r2SCAN gives body-centered cubic rubidium (+0.8% biaxial strain in the (001) plane) a resistivity times mean free path, ρλ (in the basal plane) of 26.49 10⁻¹⁶ Ω m² and a resistivity times mean free path, ρλ (along c) of 26.63 10⁻¹⁶ Ω m². EAM (force field) gives A15 AlMo3 (space group Pm-3n) a volume of 16.5 Å³ per atom. WC predicts that rock-salt ScN (space group Fm-3m) (+2.25% biaxial strain in the (001) plane) has a lowest optical phonon at the zone centre (negative if imaginary) of 221.0 cm⁻¹. r2SCAN+U+rVV10 gives VCoTl2Cl6 (space group Pc) a density of 5.02 g/cm³ and an energy above competing phases of 3 meV/atom.